{"compound": "Ge1 Ir1 Ni3 Si3", "space_group": "#6", "method": "DFT (PBEsol)", "cell volume V (8 atoms) [Å³]": 102.8, "volume per atom [Å³]": 12.86}
{"compound": "Sc2Zr3N4", "space_group": "P-3m1", "method": "r2SCAN meta-GGA", "cell volume V (9 atoms) [Å³]": 118.2, "volume per atom [Å³]": 13.13}
{"compound": "F3 Rb1 V1", "space_group": "#221", "method": "PET-OMat-S (machine-learned potential)", "cell volume V [Å³]": 77.89, "number of formula units Z": 1, "volume per atom [Å³]": 15.58}
{"compound": "zinc-blende aluminum arsenide", "method": "B3LYP", "cell volume V [Å³]": 188.7, "number of atoms in the cell": 8}
{"compound": "Ge1 Hf2 Se8 Zr1", "space_group": "#65", "method": "r2SCAN meta-GGA", "cell volume V [Å³]": 617.5, "number of formula units Z": 2}
{"compound": "Ca2 Ga1 Li1", "space_group": "#51", "method": "r2SCAN meta-GGA", "cell volume V (8 atoms) [Å³]": 233.4}
{"compound": "Cr2 Ni1 Te6", "space_group": "#162", "method": "r2SCAN+rVV10", "cell volume V (Z = 1) [Å³]": 229.0}
{"compound": "In6 Ir1", "space_group": "#123", "method": "r2SCAN+D3(BJ)", "cell volume V (7 atoms) [Å³]": 165.1}
{"compound": "Rh6 Ta1 V1", "space_group": "#123", "method": "optB86b-vdW", "cell volume V (8 atoms) [Å³]": 111.9}
{"compound": "α-LiGaO2", "space_group": "R-3m", "method": "r2SCAN meta-GGA", "cell volume V (hexagonal axes) [Å³]": 105.5, "number of atoms in the cell": 12}
{"compound": "InGa2P2As", "space_group": "Imm2", "method": "DFT (PBE)", "cell volume V (12 atoms) [Å³]": 282.0, "volume per atom [Å³]": 23.50}
{"compound": "O9 Ra3 Sn1 Ti2", "space_group": "#164", "method": "HSE06 hybrid DFT", "cell volume V [Å³]": 202.9, "number of formula units Z": 1}
{"compound": "Cd4 In4 Ir1 Li3 Pd4", "space_group": "#225", "method": "rev-vdW-DF2", "cell volume V (Z = 8) [Å³]": 2205}
{"compound": "Al1 Cu1 Ga1", "space_group": "#99", "method": "r2SCAN meta-GGA", "cell volume V [Å³]": 45.72, "number of formula units Z": 1}
{"compound": "strontium disulfide (SrS2)", "space_group": "#140", "method": "rMS-RPBEl", "cell volume V (12 atoms) [Å³]": 301.6}
{"compound": "Ag5 Al1", "space_group": "#10", "method": "DFT-LDA", "cell volume V (Z = 1) [Å³]": 96.38}
{"compound": "HfVSe4", "space_group": "R-3m", "method": "DFT (PBE)", "cell volume V (hexagonal axes, Z = 3) [Å³]": 393.0, "volume per atom [Å³]": 21.83}
{"compound": "Hg3 Mg6 S2 Se4 Te3", "space_group": "#8", "method": "r2SCAN meta-GGA", "cell volume V [Å³]": 1024, "number of atoms in the cell": 36}
{"compound": "V3Ni2", "space_group": "C2/c", "method": "MACE-MPA-0 (machine-learned potential)", "cell volume V (20 atoms) [Å³]": 245.0}
{"compound": "rock-salt BaS", "space_group": "Fm-3m", "method": "rSCAN", "cell volume V [Å³]": 264.0, "number of formula units Z": 4, "volume per atom [Å³]": 33.01}
{"compound": "Hf1 Se4 Sn1", "space_group": "#12", "method": "r2SCAN+D3(BJ)", "cell volume V [Å³]": 314.5, "number of formula units Z": 2, "volume per atom [Å³]": 26.21}
{"compound": "Al3P2Sb", "space_group": "Imm2", "method": "DFT-LDA", "cell volume V (Z = 2) [Å³]": 272.1, "volume per atom [Å³]": 22.67}
{"compound": "rutile-type chromium dioxide", "method": "r2SCAN+U", "cell volume V (6 atoms) [Å³]": 56.88}
{"compound": "zinc-blende BeSe", "space_group": "F-43m", "method": "r2SCAN+rVV10", "cell volume V [Å³]": 136.5, "number of formula units Z": 4}
{"compound": "Al1 La1 Nb1 O6 Pb1", "space_group": "#216", "method": "DFT (PBE)", "cell volume V [Å³]": 493.7, "number of formula units Z": 4}
{"compound": "Ag1 Ir1 S2", "space_group": "#166", "method": "optB88-vdW", "cell volume V (hexagonal axes) [Å³]": 239.7, "number of formula units Z": 3, "volume per atom [Å³]": 19.97}
{"compound": "Mo1 Ta1 Ti3", "space_group": "#12", "method": "r2SCAN meta-GGA", "cell volume V (20 atoms) [Å³]": 338.0, "volume per atom [Å³]": 16.90}
{"compound": "Co1 Ge2 Ni2 Ti1", "space_group": "#99", "method": "DFT (PBEsol)", "cell volume V [Å³]": 77.37, "number of atoms in the cell": 6}
{"compound": "γ-TiCu", "space_group": "P4/nmm", "method": "EAM (force field)", "cell volume V (4 atoms) [Å³]": 59.38}
{"compound": "Li2 Mg1 O6 Si2", "space_group": "#148", "method": "rigid-ion Morse (force field)", "cell volume V (hexagonal axes) [Å³]": 312.6, "number of formula units Z": 3, "volume per atom [Å³]": 9.474}
{"compound": "Na9H4F5", "space_group": "P2/m", "method": "HSE06+D3", "cell volume V [Å³]": 434.9, "number of atoms in the cell": 36}
{"compound": "RhGe", "space_group": "Pnma", "method": "DFT (PBEsol)", "cell volume V [Å³]": 119.3, "number of atoms in the cell": 8}